DFT results

formula & space group & functional & density [g/cm^3] & avg. NN distance rNN [angstrom] & a [angstrom] & unit cell dimension c [angstrom] & average distance from the Hf site to its 8 nearest neighbors [angstrom] \\
\hline
TaHf6 & I4/mmm & r²SCAN & 13.61 & 3.103 & 3.152 & 30.74 & 3.138 \\